First-principles data

formula & space group & functional & remark & result \\
\hline
Zr$_2$Ti$_2$Zn & C2/c & r²SCAN & - & unit cell volume 378.2 Å³; number of atoms in the cell 20 \\
FeB-type YbCu & - & r²SCAN & - & unit cell volume 172.2 Å³; number of formula units Z 4; volume per atom 21.53 Å³ \\
MgLaCu$_2$P$_2$ & P$\bar{3}$m1 & LDA & - & unit cell volume (Z = 1) 99.57 Å³ \\
Sr3Ca3Pt3Ag2Au & C2 & r²SCAN+SOC & - & unit cell volume (Z = 2) 629.9 Å³ \\
Sc$_5$As$_4$S & I4/m & r²SCAN & - & unit cell volume 399.3 Å³; number of atoms in the cell 20; volume per atom 19.96 Å³ \\
GeS & R3m & PBE & - & unit cell volume (hexagonal axes) 126.2 Å³; number of formula units Z 3 \\
CaNi$_2$Ge$_2$ & I4/mmm & r²SCAN & - & unit cell volume 163.5 Å³; number of formula units Z 2 \\
NaCa$_3$Ta$_4$N$_8$ & R$\bar{3}$m & r²SCAN & - & unit cell volume (hexagonal axes, 48 atoms) 575.3 Å³ \\
FeW & Pm-3m & PBEsol & - & unit cell volume (2 atoms) 26.37 Å³; volume per atom 13.19 Å³ \\
Sc3Pd2Cu & P4/mmm & PET-OMat-S (machine-learned potential) & - & unit cell volume (Z = 1) 107.4 Å³ \\
Rb$_3$MnCu$_2$F$_9$ & P4/mmm & PBE+U & - & unit cell volume (Z = 1) 222.4 Å³; volume per atom 14.83 Å³ \\
Cd3PCl3 & Pm-3m & r²SCAN+rVV10 & - & unit cell volume (Z = 1) 159.4 Å³ \\
ZnGa2S4 & Fd-3m & PBEsol & - & unit cell volume 1026 Å³; number of atoms in the cell 56; volume per atom 18.33 Å³ \\
cochromite (CoCr$_2$O$_4$) & - & r²SCAN0 & - & unit cell volume 572.9 Å³; number of atoms in the cell 56; volume per atom 10.23 Å³ \\
CuNiP & P$\bar{6}$2m & PBE & - & unit cell volume 106.7 Å³; number of atoms in the cell 9; volume per atom 11.85 Å³ \\
LiPN$_2$ & I$\bar{4}$2d & r²SCAN & - & unit cell volume (Z = 4) 148.6 Å³; volume per atom 9.290 Å³ \\
CdCo$_7$O$_8$ & Cm & PBE+U & - & unit cell volume (Z = 2) 406.1 Å³; volume per atom 12.69 Å³ \\
KLaO2 & P63/mmc & PBE & - & unit cell volume (8 atoms) 152.6 Å³ \\
HfTiO$_4$ & P2$_1$ & PBEsol & - & unit cell volume (12 atoms) 124.9 Å³ \\
Re$_3$VS$_4$Te$_4$ & R3m & PBEsol & - & unit cell volume (hexagonal axes) 747.9 Å³; number of atoms in the cell 36 \\
LiNiO$_2$ & P2$_1$/c & BEEF-vdW & - & unit cell volume (Z = 2) 69.76 Å³ \\
InGaV2O8 & P2 & HSE06 & - & unit cell volume 123.7 Å³; number of formula units Z 1 \\
Fe & Fm-3m & PBEsol & doubtful & unit cell volume 39.46 Å³; number of atoms in the cell 4 \\
Ba3Y2S6 & I4/mmm & LDA & - & unit cell volume 625.8 Å³; number of formula units Z 2 \\